First-principles data

Q: What does DFT-r2SCAN give for monoclinic Mo3Nb4Ta4 (C2/m, No. 12)?
A: The elastic constant (C46) is -11.6 GPa.

Q: What does r²SCAN+rVV10 give for orthorhombic C13H12S2 (P2_12_12, No. 18)?
A: The elastic constant (C11) is 17.1 GPa, the elastic constant (C12) is 7.2 GPa, the elastic constant (C13) is 11.1 GPa, the elastic constant (C22) is 18.1 GPa, the elastic constant (C23) is 10.1 GPa and the elastic constant (C33) is 12.8 GPa.

Task: estimate the r²SCAN+rVV10 result for Sr2OI2 (Ibam).
Answer: elastic constant (C11) 31.3 GPa, elastic constant (C12) 26.6 GPa, elastic constant (C13) 21.0 GPa, elastic constant (C22) 54.8 GPa, elastic constant (C23) 17.1 GPa and elastic constant (C33) 71.8 GPa

Task: estimate the r²SCAN+rVV10 and r²SCAN result for monoclinic ordered CuGaTe1.5Se0.5 (C2, No. 5).
Answer: elastic constant (C44) 39.0 GPa, elastic constant (C55) 26.1 GPa, elastic constant (C66) 39.9 GPa, elastic constant (C15) -10.4 GPa, elastic constant (C25) 0.5 GPa and elastic constant (C35) 9.6 GPa

Q: What does DFT-r2SCAN give for Ru3AlGe2 (P4/mmm)?
A: The elastic constant (C11) is 434 GPa, the elastic constant (C12) is 134 GPa, the elastic constant (C13) is 131 GPa, the elastic constant (C33) is 433 GPa, the elastic constant (C44) is 48.6 GPa and the elastic constant (C66) is 78.0 GPa.

Q: What does DFT-r2SCAN give for triclinic As2CaO7Sr (P-1, No. 2)?
A: The elastic constant (C24) is -2.2 GPa, the elastic constant (C25) is -2.1 GPa, the elastic constant (C26) is -12.7 GPa, the elastic constant (C34) is 8.9 GPa, the elastic constant (C35) is -7.3 GPa and the elastic constant (C36) is -0.8 GPa.

Q: What does DFT-r2SCAN give for tetragonal AsCu2La2O2Se (P4mm, No. 99)?
A: The elastic constant (C11) is 159 GPa, the elastic constant (C12) is 54.1 GPa, the elastic constant (C13) is 54.5 GPa, the elastic constant (C33) is 97.0 GPa, the elastic constant (C44) is 39.7 GPa and the elastic constant (C66) is 50.1 GPa.

Q: What does DFT-r2SCAN give for triclinic AsO4Pd2 (P-1, No. 2)?
A: The elastic constant (C24) is 12.2 GPa, the elastic constant (C25) is -3.1 GPa, the elastic constant (C26) is -0.2 GPa, the elastic constant (C34) is 27.2 GPa, the elastic constant (C35) is -20.6 GPa and the elastic constant (C36) is -4.9 GPa.

Task: estimate the DFT-r2SCAN result for triclinic Na8P8O24·6H2O (P-1, No. 2).
Answer: elastic constant (C11) 76.8 GPa, elastic constant (C12) 19.5 GPa, elastic constant (C13) 16.6 GPa, elastic constant (C22) 54.4 GPa, elastic constant (C23) 21.9 GPa and elastic constant (C33) 58.5 GPa

Task: estimate the r²SCAN+rVV10 result for triclinic C9H12N2O3 (P-1, No. 2).
Answer: elastic constant (C24) 5.3 GPa, elastic constant (C25) -2.6 GPa, elastic constant (C26) -0.9 GPa, elastic constant (C34) 0.9 GPa, elastic constant (C35) -2.8 GPa and elastic constant (C36) 0.2 GPa

Q: What does DFT-r2SCAN give for tetragonal HfMgZn2 (P4/mmm, No. 123)?
A: The elastic constant (C11) is 183 GPa, the elastic constant (C12) is 13.9 GPa, the elastic constant (C13) is 80.4 GPa, the elastic constant (C33) is 132 GPa, the elastic constant (C44) is 86.9 GPa and the elastic constant (C66) is 44.5 GPa.

Task: estimate the DFT-r2SCAN result for monoclinic Ga2Mg2Pd (C2/m, No. 12).
Answer: elastic constant (C46) 5.8 GPa